With r²SCAN with HSE06 band edges, we obtain for a P-on-N substitution (PN) in Y2C3N6 (R-3c) (at the chemical potentials of the host's decomposition phases) (remark: further charges may be stable) an E_f(q = -2, E_F = E_VBM) of 12.35 eV, an E_f(q = -3, E_F = E_VBM) of 17.63 eV and an E_f(q = -4, E_F = E_VBM) of 22.40 eV.

With r²SCAN with HSE06 band edges, we obtain for antisite Al on the Ti sublattice (AlTi) in TiAl4O8 (C2/m) (at the allowed chemical potentials that minimize its formation energy) (remark: further charges may be stable) an E_f(q = +1, E_F = E_VBM) of 1.28 eV and an E_f(q = -1, E_F = E_VBM) of 2.67 eV.

With r²SCAN with HSE06 band edges, we obtain for a vacancy on the Nb sublattice (VNb) in sulvanite NbCu3S4 (at the allowed chemical potentials that minimize its formation energy) an E_f(q = -2, E_F = E_VBM) of 5.21 eV, an E_f(q = -3, E_F = E_VBM) of 8.21 eV and an E_f(q = -4, E_F = E_VBM) of 11.13 eV.

Calculations on a F-on-O substitution (FO) in rhombohedral GaLaO3 (R-3c) (at the allowed chemical potentials that minimize its formation energy) with r²SCAN with HSE06 band edges yield an E_f(q = +1, E_F = E_VBM) of -2.55 eV and an E_f(q = -1, E_F = E_VBM) of 7.98 eV.

Calculations on Br on Se's site in SrAl2Se4 (Cccm) (site 8l at 0.24 0.92 0, in the growth that favours it most) with r²SCAN+rVV10 with HSE06 band edges (remark: further charges may be stable) yield an E_f(q = +1, E_F = E_VBM) of -1.16 eV, an E_f(q = 0, E_F = E_VBM) of 2.08 eV and an E_f(q = -1, E_F = E_VBM) of 4.85 eV.

Calculations on N on O's site in CaTi2O5 (Pbam) (site 4h at 0.16 0.07 0.5, in the growth that favours it most) with r²SCAN with HSE06 band edges (remark: further charges may be stable) yield an E_f(q = +3, E_F = E_VBM) of -2.63 eV, an E_f(q = +2, E_F = E_VBM) of -0.99 eV, an E_f(q = +1, E_F = E_VBM) of 0.16 eV, an E_f(q = 0, E_F = E_VBM) of 2.37 eV and an E_f(q = -1, E_F = E_VBM) of 4.17 eV.

Calculations on a Si-on-Al substitution (SiAl) in AlSr2BaO4F (I4/mcm) (at the allowed chemical potentials that minimize its formation energy) with r²SCAN with HSE06 band edges (remark: further charges may be stable) yield an E_f(q = +1, E_F = E_VBM) of -3.52 eV.

With r²SCAN with HSE06 band edges, we obtain for a N-on-O substitution (NO) in SnHfSi2O7 (C2) (Wyckoff position 2b at (0, 0.63, 0.5), most favourable chemical potential limit for the defect) (remark: further charges may be stable) an E_f(q = 0, E_F = E_VBM) of 1.91 eV and an E_f(q = -1, E_F = E_VBM) of 3.29 eV.

With r²SCAN+rVV10 with HSE06 band edges, we obtain for a vacancy on the Ba sublattice (VBa) in SnAg2BaSe4 (I222) (at the allowed chemical potentials that minimize its formation energy) an E_f(q = 0, E_F = E_VBM) of 0.41 eV, an E_f(q = -1, E_F = E_VBM) of 0.44 eV and an E_f(q = -2, E_F = E_VBM) of 0.57 eV.

With r²SCAN+rVV10 with HSE06 band edges, we obtain for a H interstitial (H_{i}) in Ge2TeSe (R3m) (at the allowed chemical potentials that minimize its formation energy) an E_f(q = +1, E_F = E_VBM) of 1.48 eV, an E_f(q = 0, E_F = E_VBM) of 0.89 eV and an E_f(q = -1, E_F = E_VBM) of 0.91 eV.

With r²SCAN with HSE06 band edges, we obtain for antisite In on the Ga sublattice (InGa) in GaInZnO4 (R3m) (at the allowed chemical potentials that minimize its formation energy) an E_f(q = 0, E_F = E_VBM) of 0.41 eV.

With r²SCAN with HSE06 band edges, we obtain for F on O's site in Ca2Al2Hf2O9 (Pbcn) (site 8d at 0.01 0.23 0.93, in the growth that favours it most) (remark: further charges may be stable) an E_f(q = +1, E_F = E_VBM) of -3.75 eV, an E_f(q = 0, E_F = E_VBM) of 1.85 eV and an E_f(q = -1, E_F = E_VBM) of 7.77 eV.